Calculated properties

| Crystal | Space group | Method | Result |
|---|---|---|---|
| ZnCu | #62 | DFT (r2SCAN) | field gradient Vzz (Cu) -0.93 ×10²¹ V/m²; field gradient's asymmetry (Cu) 0.67; quadrupole coupling size (Cu) 4.97 MHz; highest NQR line (Cu) 2.66 MHz; field gradient Vzz (Zn) 0.67 ×10²¹ V/m²; field gradient's asymmetry (Zn) 0.22 |
| In7Ag2Ca3 | #166 | DFT (r2SCAN) | field gradient Vzz (Ag) -2.60 ×10²¹ V/m²; field gradient's asymmetry (Ag) 0.00 |
| Y5Co2Bi | I4/mcm | DFT (r2SCAN) | field gradient Vzz (Co) 3.11 ×10²¹ V/m²; field gradient's asymmetry (Co) 0.49; quadrupole coupling size (Co) 31.6 MHz; highest NQR line (Co) 6.59 MHz; field gradient Vzz (Bi) -4.64 ×10²¹ V/m²; field gradient's asymmetry (Bi) 0.23 |
| C6H4CdNO5P | #14 | r2SCAN+rVV10 | field gradient Vzz (N) -7.75 ×10²¹ V/m²; field gradient's asymmetry (N) 0.25; quadrupole coupling size (N) 3.83 MHz; highest NQR line (N) 3.12 MHz; field gradient Vzz (Cd) -5.91 ×10²¹ V/m²; field gradient's asymmetry (Cd) 0.44 |
| PbBaBr2F2 | #99 | DFT (r2SCAN) | field gradient Vzz (F) 3.14 ×10²¹ V/m²; field gradient's asymmetry (F) 0.58 |
| InGdBa2S5 | #36 | r2SCAN+rVV10 | field gradient Vzz (Gd) -4.63 ×10²¹ V/m²; field gradient's asymmetry (Gd) 0.88; quadrupole coupling size (Gd) 142 MHz; highest NQR line (Gd) 79.8 MHz; field gradient Vzz (In) 11.6 ×10²¹ V/m²; field gradient's asymmetry (In) 0.76 |
| LiAlP2S6 | C2/c | r2SCAN+rVV10 | field gradient Vzz (Li) -0.029 ×10²¹ V/m²; field gradient's asymmetry (Li) 0.11; quadrupole coupling size (Li) 0.028 MHz; highest NQR line (Li) 0.014 MHz; field gradient Vzz (Al) 0.162 ×10²¹ V/m²; field gradient's asymmetry (Al) 0.54 |
| Mo2CeSi2C | #123 | DFT (r2SCAN) | field gradient Vzz (C) 2.46 ×10²¹ V/m²; field gradient's asymmetry (C) 0.00 |